La2Ir4AuGe3 [P-4m2]
functional: DFT-r2SCAN
Drude plasma frequency: 3.24 eV
rms band velocity at the Fermi level: 4.02 ×10⁵ m/s
ρλ: 20.2 ×10⁻¹⁶ Ω m²
ωp,min: 1.81 eV
ħω_p (max): 3.76 eV
resistivity × MFP along the best axis: 15.3 ×10⁻¹⁶ Ω m²

Cu4Au3Zn4 [Immm]
functional: DFT-r2SCAN
Drude plasma frequency: 8.16 eV
rms band velocity at the Fermi level: 11.9 ×10⁵ m/s
ρλ: 8.99 ×10⁻¹⁶ Ω m²
ωp,min: 7.37 eV
ħω_p (max): 8.68 eV
resistivity × MFP along the best axis: 7.75 ×10⁻¹⁶ Ω m²

RhPdAs [F-43m]
functional: DFT-r2SCAN
Drude plasma frequency: 5.10 eV
rms band velocity at the Fermi level: 5.06 ×10⁵ m/s
ρλ: 11.8 ×10⁻¹⁶ Ω m²

Ba2SrPd [Immm]
functional: r2SCAN+rVV10
Drude plasma frequency: 1.82 eV
rms band velocity at the Fermi level: 3.55 ×10⁵ m/s
ρλ: 56.0 ×10⁻¹⁶ Ω m²
ωp,min: 1.77 eV
ħω_p (max): 1.85 eV
resistivity × MFP along the best axis: 52.9 ×10⁻¹⁶ Ω m²